Simulation summary

Q: What does r²SCAN give for La4N3F (Cmmm)?
A: The Vzz at the F nucleus is -0.42 ×10²¹ V/m² and the asymmetry parameter of the electric field gradient at F is 0.34.

Task: estimate the r2SCAN+rVV10 result for CO2 (Pa-3).
Answer: shortest C–O bond length 1.16 Å

Task: estimate the r2SCAN's bands fitted to HSE06's (with spin-orbit coupling) result for BaThTe₃ (Pnma) (temperature: 900, bands: hse06, carriers: holes, doping: 19).
Answer: energy gap Eg of the band structure used, at the HSE06+SOC level 1.10 eV

Q: What does r²SCAN give for Ti₃Nb₁₃ (Amm2)?
A: The color coordinate L* is 77, the a* value is 2, the CIELAB b* (+ yellow, − blue) is -2 and the metric chroma C*ab is 3.

Task: estimate the r²SCAN result for FeCo6 (I4/mmm).
Answer: bulk modulus B 204 GPa

Task: estimate the r²SCAN result for Y3TiPd4Sb4 (P-43m).
Answer: elastic shear modulus 45 GPa and Young's modulus 117 GPa

Task: estimate the r²SCAN result for CsOs(PO₄)₂ (P-3).
Answer: oxygen 2p occupation number per atom 5.0 and VBM-referenced center of mass of the occupied O 2p partial DOS -3.95 eV

Task: estimate the r2SCAN+SOC result for the (001) surface plane of Nb₂V₂C₃ (C2/m) (10.0 Å slab).
Answer: workfunction 3.80 eV

Q: What does r2SCAN+rVV10 give for Bi₂GeTe₄ (R-3m)?
A: The frequency-pressure slope of the highest phonon mode is 3.0 cm-1/GPa, the γi of the highest-frequency mode is 0.60, the minimum mode Grüneisen parameter γ_min (ω ≥ 50 cm-1) is 0.0 and the K0 is 31 GPa.

Q: What does HSE06 give for RhCoRu2Ni2 (Cm) (at 4 GPa) (remark: doubtful: the run may have ended in a false, metastable or unconverged electronic or spin state)?
A: The average DOS within approximately ±0.4 eV of the Fermi level is 0.511 states/eV per atom, the spin polarisation near the Fermi level is 0.64 % and the max. atomic spin moment ms is 2.303 μB.

Q: What does r²SCAN give for Cs₂Ru(NO)(C₂O₄)Cl₃ (P-1)?
A: The cesium 5p occupation number per atom is 6.0, the VBM-referenced center of mass of the occupied Cs 5p partial DOS is -6.93 eV, the ruthenium 4d occupation number per atom is 6.2, the VBM-referenced center of mass of the occupied Ru 4d partial DOS is -2.75 eV, the carbon 2p occupation number per atom is 1.9 and the VBM-referenced center of mass of the occupied C 2p partial DOS is -6.98 eV.

Task: estimate the HSE06+SOC result for Y₂CdGe₂ (P4/mbm).
Answer: undoped thermopower S at room temperature with relaxation time inversely proportional to the DOS -1 μV K⁻¹, undoped thermopower S at 600 K with relaxation time inversely proportional to the DOS 0 μV K⁻¹ and undoped thermopower S at 900 K with relaxation time inversely proportional to the DOS 2 μV K⁻¹

Q: What does r²SCAN give for Sc₆SiTe₃S₂ (C2/m)?
A: The unscreened Drude plasma energy is 3.32 eV, the minimum unscreened ħω_p over polarizations is 1.98 eV, the lowest plasmon excitation energy is 17.57 eV, the fraction of incident sunlight absorbed by an opaque specimen is 58 %, the T_vis of a 10 nm film is 43 % and the width of the energy range where the principal components of Re ε differ in sign is 0.49 eV.

Task: estimate the LDA result for Ni₂AlB₂ (Cmmm).
Answer: average DOS within approximately ±0.4 eV of the Fermi level 0.264 states/eV per atom

Q: What does r2SCAN+U give for SrV₄O₉ (P4/n) (temp. 300 K)?
A: The median phonon mean free path for heat conduction is 56 nm, the median group velocity of heat-carrying phonons is 3.1 km s⁻¹ and the thermal-conductivity-weighted median phonon lifetime is 15 ps.

Task: estimate the r²SCAN result for Y2Fe3Al (P63/mmc).
Answer: maximum ρλ over the transport axes 28.4 ×10⁻¹⁶ Ω m²

Task: estimate the HSE06 result for Y₂Cr₃S₁₂ (P-1).
Answer: calculated bandgap energy 0.81 eV

Task: estimate the Boltzmann equation in PET-OMat, on a structure that the potential relaxed and DFT didn't result for LiFeO₂ (R-3m) (temperature: 300).
Answer: κC/(κP + κC) at room temperature (phonon BTE, ML potential) 5.93 %, four-phonon scattering fraction for heat-carrying phonons at room temperature (BTE, MLIP) 15.6 %, Λ at κ_cum/κL = 0.5 (MLP-based phonon BTE, 300 K) 10.9 nm, κL along a at room temperature (MLIP, BTE) 8.23 W m-1 K-1, lattice thermal conductivity κb at room temperature from BTE calculations with an ML potential 8.23 W m-1 K-1 and κL,c(300 K) from MLIP + phonon BTE 3.63 W m-1 K-1

Q: What does LDA give for ordered Cd₀.₅Hg₀.₂₅Zn₀.₂₅Te (Pm)?
A: The volume is 32.0 Å³ per atom.

Q: What does r²SCAN give for NaYS₂ (R-3m) (temp. 300 K)?
A: The median phonon mean free path for heat conduction is 18 nm, the median group velocity of heat-carrying phonons is 2.7 km s⁻¹ and the thermal-conductivity-weighted median phonon lifetime is 6.4 ps.

Q: What does HSE06+D3(BJ) give for TaSe₂ (R-3m) (biaxially strained by +3% in the (0001) plane, cell otherwise fixed) (remark: without LO-TO splitting)?
A: The highest Γ-point phonon frequency is 273 cm^-1.

Q: What does r²SCAN give for MgAlBO₄ (Pnma) (temp. 600 K)?
A: The single-grain lattice thermal conductivity κl (a axis, 100 nm grain) is 4.3 W m-1 K-1, the grain-interior phonon thermal conductivity parallel to b at 100 nm grain size is 8.3 W m-1 K-1 and the c-axis κph within one 100 nm crystallite is 8.7 W m-1 K-1.

Q: What does r²SCAN give for LaIr₂GaP (P4/nmm)?
A: The imaginary dielectric function ε2 (interband only) at 0.5 eV is 55, the imaginary dielectric function ε2 (interband only) at 0.75 eV is 41, the imaginary dielectric function ε2 (interband only) at 1 eV is 26, the imaginary dielectric function ε2 (interband only) at 1.25 eV is 14, the imaginary dielectric function ε2 (interband only) at 1.5 eV is 12 and the imaginary dielectric function ε2 (interband only) at 2 eV is 16.

Task: estimate the r2SCAN+rVV10 with HSE06 band edges result for Pnnm PtGe2(110) on F-43m InP(110) (remark: this method failed a lab check: a barrier's change between two metals on one substrate).
Answer: barrier height ΦBn 0.39 eV and barrier height ΦBp 0.99 eV

Q: What does r2SCAN+U give for K₃Ag₂CoF₉ (P-1)?
A: The formation energy is -2.26 eV/atom.

In the lab, AlP (F-43m) shows a bulk modulus of 95 GPa.
Q: What does r²SCAN give for wurtzite AlP (P63mc)?
A: The band gap pressure coefficient is -8.4 meV/GPa, the calculated ∂Eg/∂(ln V) is 0.76 eV, the calculated logarithmic volume derivative of the minimum direct bandgap is -3.60 eV and the bulk modulus B is 90.4 GPa.

Task: estimate the r2SCAN+rVV10 result for Ba₂Mn₂Sb₂O (P6₃/mmc) (temp. 600 K).
Answer: phonon thermal conductivity along the a axis 2.2 W m-1 K-1, κ_lat (b axis) 2.2 W m-1 K-1 and lattice thermal conductivity along the c axis 1.7 W m-1 K-1

Q: What does HSE06 give for the point defect Va_N in In₂AlN₃ (Cmc2₁) (site 8b, x/a = 0.15, y/b = 0.18, z/c = 0.6)?
A: The charge-state transition level (3+/2+) referenced to the VBM is 0.37 eV, the charge-state transition level (3+/2+) under the CBM is 1.69 eV, the charge-state transition level (2+/+) referenced to the VBM is 0.40 eV, the charge-state transition level (2+/+) under the CBM is 1.66 eV, the charge-state transition level (+/0) referenced to the VBM is 2.04 eV and the charge-state transition level (+/0) under the CBM is 0.02 eV.

Task: estimate the r²SCAN result for Rb₂BaPu₂O₇ (I4/mmm).
Answer: magnitude of the spin contribution to the plutonium magnetic moment in the presence of SOC 2.49 μB and total spin moment (SOC included) 0.07 μB per formula unit

Task: estimate the rev-vdW-DF2 result for MgSnF₆ (R-3).
Answer: density 3.95 g/cc and energy above the convex hull of competing phases -88 meV atom⁻¹

Q: What does r²SCAN give for hexagonal Ga2S3 (P61)?
A: The max. EO coefficient rij is 4.16 pm/V, the max. electro-optic FOM (n³r) is 54.4 pm/V and the largest electro-optic n³r normalised to the permittivity along the field is 4.98 pm/V.

Q: What does r²SCAN give for nordenskiöldine (CaSn(BO₃)₂)?
A: The per-axis rms displacement of Ca atoms from equilibrium at 298 K is 0.080 Å, the per-axis rms displacement of Sn atoms from equilibrium at 298 K is 0.061 Å, the per-axis rms displacement of B atoms from equilibrium at 298 K is 0.071 Å and the per-axis rms displacement of O atoms from equilibrium at 298 K is 0.082 Å.